Simulation summary

| Formula | Symmetry | Case | Functional | Remark | Result |
|---|---|---|---|---|---|
| monoclinic NaSbS2 | C2/c, No. 15 | missing Na atom (V_Na), under the most favorable growth conditions for the defect | r²SCAN with HSE06 band edges | - | defect formation enthalpy with the Fermi energy at midgap -0.09 eV |
| Ga2SSeTe | Cm, No. 8 | - | PBEsol | - | harmonic mean of the directional hole effective masses 0.588 mₑ; modulus of rigidity (Hill average) 18.52 GPa; modulus of elasticity (Hill average) 45.97 GPa; Poisson's ratio ν_H in the Hill approximation 0.241; longitudinal sound velocity v_l (polycrystalline) 3.331 km s⁻¹ |
| Sr3WO6 | P2_1/c, No. 14 | missing O atom (V_O), Wyckoff site 4e at 0.39, 0.05, 0.28, growth conditions giving the lowest defect formation energy | r²SCAN with HSE06 band edges | further charges may be stable; From another starting structure this defect rearranged the whole cell, so a lower form exists, its energies are upper limits, and its levels may be wrong | defect formation enthalpy with the Fermi energy at midgap -0.72 eV |
| La2Au3Al | Pmm2, No. 25 | - | r2SCAN | - | ρλ product along the least favorable axis 25.3 ×10⁻¹⁶ Ω m² |
| HfO2 | - | neutral O vacancy (on the site with bonds of Hf 2.03, Hf 2.14, Hf 2.14 Å), polar orthorhombic, charge 0 | RPA+ on HSE06's orbitals | this method missed its lab check | formation energy E_f for μ = ½E(isolated O2) 6.96 eV |
| Cu6AgAu5 | Cmmm, No. 65 | - | r2SCAN | - | ε_2^inter(0.5 eV) 36; ε_2^inter(0.75 eV) 14; ε_2^inter(1 eV) 5.5; ε_2^inter(1.25 eV) 2.8; ε_2^inter(1.5 eV) 2.0; ε_2^inter(2 eV) 6.3 |
| nissonite (Cu2Mg2(PO4)2(OH)2·5H2O) | - | - | r²SCAN+rVV10 | - | formation energy -1.63 eV/atom |
| Gd3In | Pm-3m, No. 221 | - | r2SCAN | - | V/N 29.2 Å³ per atom |
| L10 NiFe | P4/mmm, No. 123 | (110) plane strained biaxially by +0.5% | r2SCAN | - | lowest zone-center optical phonon frequency (negative if imaginary) 208.1 1/cm |
| Ni5InAs | P4/mmm | - | r2SCAN | - | V/N 12.8 Å³ per atom |
| MgScNO | Pmma | - | HSE06 | - | isotropic aggregate V_S 4.523 km s⁻¹; Debye temperature from elastic constants 651.6 K |
| HfZr3 | P6/mmm, No. 191 | - | r2SCAN | - | density ρ 8.25 g/cm3; E_compound − E_competing phases 1 meV per atom; DOS(E_F) 0.71 per eV per atom |
| melt-quenched amorphous Sn0.43Ga0.34Zn0.23O1.6 | - | - | r2SCAN | a learned potential made the glass | total dielectric constant (electronic + ionic) 12.962 |
| Ba2SnSbTe5 | Cmc2_1, No. 36 | - | r²SCAN+rVV10 | - | avg. Bader vol. (Ba) 29.0 Å³; avg. Bader vol. (Sn) 25.6 Å³; avg. Bader vol. (Sb) 27.6 Å³; avg. Bader vol. (Te) 43.9 Å³ |
| BaGeTeO6 | P312, No. 149 | hole carriers | HSE06 + spin-orbit coupling | - | max. power factor/τ (T = 300 K) 26 ×10¹⁰ W/(m K² s); max. power factor/τ (T = 600 K) 29 ×10¹⁰ W/(m K² s); max. power factor/τ (T = 900 K) 28 ×10¹⁰ W/(m K² s) |
| F-43m InAs(110) on P42/nmc HfO2(100) | - | - | r²SCAN+rVV10 | - | separation work 0.767 J/m2; minimum atom–atom distance between film and substrate 2.18 Å; interface dipole 0.961 eV |